Calculated properties

NiS (R-3m) by optB86b-vdW → density of electronic states g(E) within roughly 0.2 eV on either side of the Fermi level 0.739 states/eV per atom, average Fermi velocity 3.945 10⁵ m/s